Computed values

PbPdF₄ [I4/mcm, tetragonal] was studied in HSE, where its calculated energy band gap equals 3.0 eV.
AlBPSb [P3m1, trigonal] (uniaxial strain ∥ [0001]: +2.4%, transverse dimensions constant) was studied in DFT-LDA, where its calculated energy band gap equals 0.5 eV.